Formula	Symmetry	Case	Functional	Remark	Result
BaPt2P3	P21/c	self-trapped electron	r²SCAN	no self-trapped carrier was found	trapping energy 0.00 eV
rhombohedral Nb$_3$HfO$_6$	R-3	small electron polaron	r²SCAN	the carrier may be free	trapping energy 0.27 eV; level below conduction band 0.60 eV; distortion energy 0.33 eV
Zn3In2Se6	R3	self-trapped electron	r2SCAN+rVV10	no self-trapped carrier was found	trapping energy 0.00 eV
monoclinic KPO$_3$	P2$_1$/c	self-trapped hole polaron	r²SCAN	-	trapping energy 1.29 eV; level above valence band 2.94 eV; distortion energy 1.65 eV
RbKS	Pnma	self-trapped electron	r2SCAN+rVV10	no self-trapped carrier was found	trapping energy 0.00 eV
CuMg2GaS4	I-42m	self-trapped hole	r²SCAN	-	trapping energy 0.10 eV; level above valence band 0.31 eV; distortion energy 0.21 eV
sulvanite NbCu$_3$S$_4$	-	self-trapped hole polaron	r²SCAN	no self-trapped carrier was found	trapping energy 0.00 eV
monoclinic Mo$_2$InBi$_3$O$_{12}$	C2/c	small electron polaron	r²SCAN	-	trapping energy 0.58 eV; level below conduction band 1.46 eV; distortion energy 0.88 eV; hopping barrier 0.29 eV
monoclinic Al$_2$InP$_3$	Cc	small electron polaron	r²SCAN	no self-trapped carrier was found	trapping energy 0.00 eV
monoclinic In$_2$BaO$_4$	P2$_1$/m	self-trapped hole polaron	r²SCAN	-	trapping energy 0.34 eV; level above valence band 1.09 eV; distortion energy 0.75 eV; hopping barrier 0.05 eV